Computed values

In2Ge2O7 (Fd-3m); DFT-r2SCAN; conventional cell volume 923.1 Å³; number of formula units Z 8
HgS (P63mc); PET-OMat-S (machine-learned potential); conventional cell volume (Z = 8) 431.7 Å³; volume per atom 26.98 Å³
CaLaAuSi3 (#38); DFT (LDA); conventional cell volume (Z = 4) 502.4 Å³
Cu2MoBr6 (#148); r²SCAN+rVV10; conventional cell volume (hexagonal axes, Z = 3) 666.4 Å³
TiAu4 (#87); EAM (force field); conventional cell volume (Z = 2) 174.2 Å³; volume per atom 17.42 Å³
Sc3Cu2Ag (#123); r²SCAN+rVV10; conventional cell volume (6 atoms) 106.3 Å³; volume per atom 17.71 Å³
body-centered tetragonal ZnO; PET-MAD-S 1.6 (machine-learned potential); conventional cell volume 98.45 Å³; number of atoms in the cell 8; volume per atom 12.31 Å³
Ni2Ge3O6(CO3)2 (#12); DFT-HSE06; conventional cell volume 402.8 Å³; number of atoms in the cell 38
SrBiO2Cl (I4mm); r²SCAN+rVV10; conventional cell volume (10 atoms) 195.1 Å³
CuAlSSe (#24); DFT-r2SCAN; conventional cell volume (Z = 4) 318.3 Å³
CoPt2Ni (#25); DFT-PBEsol; conventional cell volume (Z = 1) 51.90 Å³
Zr8RhPd3 (#123); DFT-r2SCAN; conventional cell volume 238.1 Å³; number of atoms in the cell 12